First-principles data

Task: estimate the r2SCAN+rVV10 result for bismuth niobate (BiNbO4) in C2/c.
Answer: orientation-averaged dn/dp 5.12 10⁻³ per GPa, largest stress-optical coefficient 11.2 per TPa, max. AOFM for longitudinal acoustic waves 6.75 10⁻¹⁵ s³/kg and maximum n⁷p²/(ρv) for Brillouin scattering 426.9 10⁻⁹ m² s/kg

Q: What does r2SCAN+rVV10 give for ZnGaAsS in R3m?
A: The orientation-averaged dn/dp is -9.89 10⁻³ per GPa, the largest stress-optical coefficient is 18.54 per TPa, the max. AOFM for longitudinal acoustic waves is 21.04 10⁻¹⁵ s³/kg and the maximum n⁷p²/(ρv) for Brillouin scattering is 173 10⁻⁹ m² s/kg.